Calculated properties

With DFT (r2SCAN), we obtain for AuFSn (C2) a shear modulus μ of 18.9 GPa, an elastic modulus of 51.0 GPa, a Poisson ratio of 0.35, a mass per unit volume of 9.43 g/cm³, a hydrostatic bulk modulus of 54.8 GPa and a universal anisotropic index of 1.0.
Calculations on MnFe8 (I4/mmm) with DFT (r2SCAN) yield a shear modulus μ of 59 GPa.
Calculations on Ga2Te3 (Cc) with DFT (r2SCAN) yield a shear modulus μ of 18 GPa and an elastic modulus of 44 GPa.
Calculations on GeS4Zn2 (I-4) with DFT (r2SCAN) yield a shear modulus μ of 31 GPa and an elastic modulus of 77 GPa.
With DFT (r2SCAN), we obtain for Al3Fe6Mn (P2_1/m) a shear modulus μ of 66.8 GPa, an elastic modulus of 171 GPa, a Poisson ratio of 0.28, a mass per unit volume of 6.24 g/cm³, a hydrostatic bulk modulus of 130 GPa and a universal anisotropic index of 5.1.
Calculations on GeMn3O6 (R3) with r2SCAN+U yield a shear modulus μ of 72.0 GPa, an elastic modulus of 191 GPa, a Poisson ratio of 0.32, a mass per unit volume of 5.33 g/cm³, a hydrostatic bulk modulus of 179 GPa and a universal anisotropic index of 0.53.
Calculations on LiO6SbW (Pbcn) with DFT (r2SCAN) yield a shear modulus μ of 59.7 GPa, an elastic modulus of 147 GPa, a Poisson ratio of 0.23, a mass per unit volume of 6.64 g/cm³, a hydrostatic bulk modulus of 89.2 GPa and a universal anisotropic index of 0.43.
Calculations on lanarkite (O5Pb2S) with DFT (r2SCAN) yield a shear modulus μ of 14.9 GPa, an elastic modulus of 40.3 GPa, a Poisson ratio of 0.35, a mass per unit volume of 6.95 g/cm³, a hydrostatic bulk modulus of 43.9 GPa and a universal anisotropic index of 6.0. As measured, O5Pb2S (C2/m) has a density of 6.92 g/cm³ (298 K).
With DFT (r2SCAN), we obtain for Al3AuGe2Sr3 (P-62m) a shear modulus μ of 39.1 GPa, an elastic modulus of 95.4 GPa, a Poisson ratio of 0.22, a mass per unit volume of 5.41 g/cm³, a hydrostatic bulk modulus of 56.3 GPa and a universal anisotropic index of 0.64.
With DFT (r2SCAN), we obtain for C2Ge2Ta3Ti (P3m1) a shear modulus μ of 89.6 GPa, an elastic modulus of 235 GPa, a Poisson ratio of 0.31, a mass per unit volume of 11.3 g/cm³, a hydrostatic bulk modulus of 205 GPa and a universal anisotropic index of 1.6.
Calculations on Nb3Ru4Cu (I4/mmm) with DFT (r2SCAN) yield a shear modulus μ of 104 GPa, an elastic modulus of 273 GPa, a Poisson ratio of 0.31, a mass per unit volume of 10.3 g/cm³, a hydrostatic bulk modulus of 245 GPa and a universal anisotropic index of 0.04.
With r2SCAN+rVV10, we obtain for C4H8CuO6 (P-1) a shear modulus μ of 9.0 GPa, an elastic modulus of 23.7 GPa, a Poisson ratio of 0.31, a mass per unit volume of 2.04 g/cm³, a hydrostatic bulk modulus of 20.9 GPa and a universal anisotropic index of 0.90.